Simulation summary

HSE06 predicts that Mg2ThSi2 (P-3m1) has a computed VBM–CBM gap of 0.00 eV.
LDA+SOC predicts that Sb4TeSe3I4 (P3m1) has a computed VBM–CBM gap of 0.72 eV.
HSE06 predicts that pyrite-type NiS2 has a computed VBM–CBM gap of 2.25 eV. Experiment gives NiS2 (Pa-3) a band gap of 0.27 eV (vaesite, 300 K, approximate value).
HSE06 gives MgZn6Te7 (R3m) (+0.75% biaxial strain in the (11-20) plane) a computed VBM–CBM gap of 2.18 eV.